r²SCAN+U run on orthorhombic CaO3V finished: shear modulus = 100 GPa, Young's modulus = 255 GPa, Poisson's ratio = 0.27, density = 4.29 g/cm3, K = 185 GPa, universal anisotropy index A^U = 0.12; vs experiment: density = 4.291 g/cm³ (perovskite type, X-ray cell volume)
r²SCAN with HSE06 band edges run on α-MgO4S, zinc incorporated on the magnesium sublattice (ZnMg) finished: unpaired electron count at charge 0 = 0.00, unpaired electron count at charge -1 = 1, unpaired electron count at charge -2 = 0.00
r2SCAN run on calcium platinum zinc germanide (Ca2Pt3ZnGe4) (space group P-4m2, No. 115) finished: intensity reflection coefficient at 450 nm = 43 %, intensity reflection coefficient at 550 nm = 53 %, intensity reflection coefficient at 633 nm = 60 %, intensity reflection coefficient at 650 nm = 60 %
r2SCAN run on GaGe2Nd5O13 (space group P21/m, No. 11) finished: density = 6.39 g/cm3, energy above the convex hull of competing phases = 10 meV/atom